Calculated properties

N8PuSr3Th3 in R-3m, No. 166 / DFT (r2SCAN) / ⟨V_Bader⟩(Sr) 18.4 Å^3 / ⟨V_Bader⟩(Th) 20.1 Å^3 / ⟨V_Bader⟩(Pu) 15.0 Å^3 / ⟨V_Bader⟩(N) 18.4 Å^3